NaBS2 (space group R-3c), P_S, site 18e at 0.88 0 0.25, in the growth that favours it most; r²SCAN with HSE06 band edges; energy of defect formation with the Fermi level at the gap centre 1.50 eV